With r2SCAN+U, we obtain for heterosite ferric phosphate (T/K = 300) an a-axis lattice thermal conductivity of 7.9 W m-1 K-1, a lattice thermal conductivity κl in the b direction of 8.0 W m-1 K-1 and a lattice thermal conductivity along the c axis of 9.1 W m-1 K-1.
Calculations on orthorhombic RuOBrCl (space group Imm2, orthorhombic) with r2SCAN+rVV10 yield an energy above hull (E_hull) of 3 meV atom⁻¹, a cohesive energy of the solid of 3.93 eV/atom and a density of 4.98 g/cm³.
Calculations on tetragonal VFeRhPd (space group P4mm, tetragonal) with r2SCAN yield a mean atomic volume of 13.7 A^3/atom.
With r2SCAN, we obtain for cubic VFe₃ (space group Fm-3m, cubic) an optical reflectivity R at 450 nm of 52 %, an optical reflectivity R at 550 nm of 57 %, an optical reflectivity R at 633 nm of 50 % and an optical reflectivity R at 650 nm of 49 %.
With r2SCAN, we obtain for SrCaAu2As2 (space group Imm2) a computed E_gap of 0.00 eV.
With LDA, we obtain for a lead-on-indium substitution (Pb_In) in cubic InFeF₃ (space group Pm-3m, cubic) (substitution level 1/8) (remark: doubtful: it includes the strain energy of another functional's geometry) a ΔE_sub of 0.70 eV.
With r2SCAN, we obtain for monoclinic Pd₂Pt₃Ga (space group C2/m, monoclinic) a lightness in the CIE L*a*b* color space of 85, a redness (a*) of 0.00, a CIELAB b* of 5 and a C* value in CIELAB color space of 5.
With r2SCAN, we obtain for orthorhombic HfNbMo₆ (space group Amm2, orthorhombic) a modulus of elasticity in shear of 91.8 GPa, a tensile modulus of 243 GPa, a Poisson ratio (ν) of 0.33, a density of 10.7 g/cm³, a bulk modulus of elasticity of 233 GPa and a universal anisotropy factor AU of 0.45.